Simulation summary

Crystal & Symmetry & Functional & Remark & Smallest first-neighbour distance of sulfur [Å] & Distance from S to its farthest first-shell neighbor [Å] \\
\hline
TlSeS & P2$_1$/c & rev-vdW-DF2 & doubtful: the cell's symmetry or starting geometry may have kept it from a lower structure & 2.560 & 2.564 \\
U$_2$CoS$_5$ & C2/c & PBEsol & - & 2.319 & 2.729 \\